Simulation summary

When Li$_3$Cr$_3$SiO$_8$ in No. 3 is calculated with PBE+U, the conventional cell volume is 142.3 Å³, the number of formula units Z is 1 and the volume per atom is 9.490 Å³.
We ran r2SCAN+rVV10 on Hg$_2$CdBe$_3$Te$_6$ in No. 43 and found that its cell volume is 2661 Å³, its number of formula units Z is 8 and its volume per atom is 27.72 Å³.
When Cs$_3$RbS$_2$ in No. 115 is calculated with PBEsol, the volume of the conventional unit cell is 249.6 Å³ and the number of formula units Z is 1.
We ran r2SCAN on Ba2TlSbO6 in I4/m and found that its cell volume V (20 atoms) is 298.7 Å³.